Simulation summary

r²SCAN+U+rVV10 gives K3Na3MnBr8 (R-3m) an average Bader volume of K of 21.5 Å^3, an average Bader volume of Na of 9.7 Å^3, an average Bader volume of Mn of 12.7 Å^3 and an average Bader volume of Br of 42.1 Å^3.
r²SCAN gives LaY2P3 (P-3m1, #164) an average Bader volume of La of 21.6 Å^3, an average Bader volume of Y of 15.3 Å^3 and an average Bader volume of P of 31.7 Å^3.
r²SCAN predicts that Ac2MgRhO6 (P21/c, #14) has an average Bader volume of Mg of 4.3 Å^3, an average Bader volume of Rh of 10.3 Å^3, an average Bader volume of Ac of 20.1 Å^3 and an average Bader volume of O of 12.1 Å^3.
r²SCAN gives V6Ge2P (P-62m) an average Bader volume of V of 11.3 Å^3, an average Bader volume of Ge of 19.1 Å^3 and an average Bader volume of P of 16.7 Å^3.
r²SCAN gives SrY2S4 (Pnma, #62) an average Bader volume of Sr of 18.9 Å^3, an average Bader volume of Y of 14.5 Å^3 and an average Bader volume of S of 31.1 Å^3.
r²SCAN+rVV10 gives C20H25NO5 (P1, #1) an average Bader volume of C of 8.1 Å^3, an average Bader volume of H of 6.7 Å^3, an average Bader volume of O of 13.8 Å^3 and an average Bader volume of N of 11.4 Å^3.
r²SCAN+rVV10 gives Ca2GeSe4 (P21, #4) an average Bader volume of Ca of 14.3 Å^3, an average Bader volume of Ge of 14.6 Å^3 and an average Bader volume of Se of 34.4 Å^3.
r²SCAN predicts that Nb3GeC2 (P63/mmc, #194) has an average Bader volume of Nb of 12.4 Å^3, an average Bader volume of Ge of 19.7 Å^3 and an average Bader volume of C of 11.4 Å^3.
r²SCAN gives Y2SeF4 (R-3m) an average Bader volume of Y of 12.5 Å^3, an average Bader volume of Se of 30.4 Å^3 and an average Bader volume of F of 11.2 Å^3.
r²SCAN gives K6AgF12 (R-3, #148) an average Bader volume of K of 19.4 Å^3, an average Bader volume of Ag of 12.9 Å^3 and an average Bader volume of F of 17.0 Å^3.
r²SCAN+rVV10 predicts that K6Na3GaSb4 (P63/mmc) has an average Bader volume of K of 24.2 Å^3, an average Bader volume of Na of 11.9 Å^3, an average Bader volume of Ga of 25.0 Å^3 and an average Bader volume of Sb of 63.8 Å^3.
r²SCAN+rVV10 predicts that Rb2I2Br5 (P1, #1) has an average Bader volume of Rb of 29.6 Å^3, an average Bader volume of I of 40.7 Å^3 and an average Bader volume of Br of 39.0 Å^3.
r²SCAN+rVV10 gives hcp Ar (P63/mmc, #194) an average Bader volume of Ar of 33.8 Å^3.
r²SCAN gives MgAg3Al2 (P4/mmm) an average Bader volume of Mg of 6.1 Å^3, an average Bader volume of Ag of 24.1 Å^3 and an average Bader volume of Al of 11.0 Å^3.
r²SCAN gives Sc4RhZn (F-43m, #216) an average Bader volume of Sc of 14.6 Å^3, an average Bader volume of Rh of 32.2 Å^3 and an average Bader volume of Zn of 27.5 Å^3.
r²SCAN gives HfTiN (P3m1, #156) an average Bader volume of Hf of 17.4 Å^3, an average Bader volume of Ti of 12.2 Å^3 and an average Bader volume of N of 11.8 Å^3.